{"compound": "trigonal BaRu2O6", "space_group": "P-31m, trigonal", "method": "hybrid DFT (HSE06)", "magnetic moment [Bohr magnetons per atom]": 0.0}
{"compound": "monoclinic Mn3Pt7", "space_group": "C2/m, monoclinic", "system": "spins ferromagnetic", "method": "DFT (r2SCAN)", "magnetic moment [Bohr magnetons per atom]": 1.4}
{"compound": "orthorhombic CdBr2 (cadmium(II) bromide)", "space_group": "Pnnm, orthorhombic", "method": "r2SCAN+rVV10", "magnetic moment [Bohr magnetons per atom]": 0.0}
{"compound": "monoclinic AgNiF4", "space_group": "P2_1/c, monoclinic", "system": "spins up-up-down-down", "method": "DFT (PBEsol)", "magnetic moment [Bohr magnetons per atom]": 0.0}
{"compound": "Fe2CuAl3", "space_group": "P4/mmm", "system": "-1.5% uniaxial strain along [110]", "method": "TM", "magnetic moment [Bohr magnetons per atom]": 0.0}
{"compound": "cubic MgHg12", "space_group": "Im-3, cubic", "method": "DFT (r2SCAN)", "magnetic moment [Bohr magnetons per atom]": 0.0}
{"compound": "trigonal Bi2Ge2Se5", "space_group": "P-3m1, trigonal", "method": "HSE06+D3", "magnetic moment [Bohr magnetons per atom]": 0.0}
{"compound": "Ba2MnTe3", "space_group": "Pnma", "method": "DFT (r2SCAN)", "magnetic moment [Bohr magnetons per atom]": 0.0}